First-principles data

We ran r²SCAN on Hf3C2 [R-3m] and found that its average QTAIM charge of Hf is 1.45 e and its average QTAIM charge of C is -2.18 e. We ran r²SCAN on YMnS3 [Pnma] and found that its average QTAIM charge of Y is 2.03 e, its average QTAIM charge of Mn is 1.32 e and its average QTAIM charge of S is -1.12 e.